DFT results

Formula, Space group, Functional, Highest magnetic moment on any atom [Bohr magnetons], Saturation magnetization [T], FM stabilisation energy against the most favourable competing order [meV per magnetic atom]
orthorhombic MoCr2O6, #60, DFT (r2SCAN), 2.22, 0.00, -16